monoclinic CaB2S4 [#14] by r2SCAN => electron mass (at 9° from [101]) 1.6 m_e, electron mass (along b) 1.7 m_e, electron mass (at 7° from [10−1]) 2.0 m_e
trigonal GdAg2CrO4 (gadolinium silver chromium oxide) [#164] by r²SCAN+U => electron mass (in the ab plane) 0.85 m_e, electron mass (along c) 1.9 m_e
C15H14N2O3 [C2/c] by r²SCAN+rVV10 => electron mass (at 12° from [10−1]) 1.4 m_e, electron mass (at 18° from [101]) 3.4 m_e, electron mass (along b) 7.7 m_e
C17H23Cl2N3O2Zn [P1] by r²SCAN+rVV10 => electron mass (along a) 2.7 m_e, electron mass (at 14° from b) 13 m_e
tetragonal GeO2 [#87] by r2SCAN => electron mass (in the ab plane) 0.40 m_e, electron mass (along c) 0.28 m_e
monoclinic K2ThCl8 (potassium thorium chloride) [#12] by r²SCAN+rVV10 => electron mass (at 19° from the normal to the bc plane) 13 m_e
monoclinic GdY3Fe4O12 (gadolinium yttrium iron oxide) [#6] by r²SCAN+U => electron mass (along c) 2.4 m_e, electron mass (along a) 6.3 m_e, electron mass (along b) 8.0 m_e
monoclinic Ga4NbO8 (gallium niobium oxide) [#12] by r2SCAN => electron mass (along b) 3.2 m_e, electron mass (at 7° from the normal to the bc plane) 7.3 m_e, electron mass (at 7° from c) 24 m_e
triclinic C12H18N2Zn [#2] by r²SCAN+rVV10 => electron mass (at 3° from a) 3.7 m_e, electron mass (at 14° from b) 12 m_e, electron mass (at 4° from the normal to the ab plane) 26 m_e
Na2MgZnSb2 [Ibam] by r²SCAN+rVV10 => electron mass (along a) 0.26 m_e, electron mass (along c) 0.46 m_e, electron mass (along b) 0.66 m_e
triclinic C16H48Si8 [#2] by r²SCAN+rVV10 => electron mass (at 12° from the normal to the ab plane) 9.2 m_e, electron mass (at 11° from a) 18 m_e, electron mass (at 15° from the normal to the ac plane) 34 m_e
K3Na3CrBr8 [C2/m] by r²SCAN+U+rVV10 => electron mass (along b) 2.5 m_e, electron mass (along c) 5.8 m_e
SrEuCu2Se2F2 [P4mm] by r2SCAN => electron mass (in the ab plane) 0.25 m_e, electron mass (along c) 0.39 m_e
orthorhombic ScSeAt [#59] by r²SCAN+rVV10 => electron mass (along b) 1.3 m_e, electron mass (along a) 1.4 m_e, electron mass (along c) 5.4 m_e
monoclinic C10H12Co2N2O10 [#14] by r²SCAN+rVV10 => electron mass (along c) 9.9 m_e, electron mass (normal to the bc plane) 44 m_e, electron mass (along b) 47 m_e
monoclinic C10H12CdN10O4S2 [#14] by r²SCAN+rVV10 => electron mass (at 6° from a) 11 m_e, electron mass (at 6° from the normal to the ab plane) 27 m_e